Simulation summary

NiCoFeO$_4$ (#74) by r2SCAN meta-GGA -> mean local plus induced spin moment per Ni atom 1.72 μ_B, mean local plus induced spin moment per Fe atom 4.72 μ_B
Ti$_6$NbZn (#123) by r2SCAN meta-GGA -> mean local plus induced spin moment per Nb atom 0.64 μ_B
MgCr$_2$O$_4$ (#227) by r2SCAN meta-GGA -> mean local plus induced spin moment per Cr atom 2.93 μ_B
Nb$_2$FeNi$_3$ (#194) by r2SCAN meta-GGA -> mean local plus induced spin moment per Fe atom 4.06 μ_B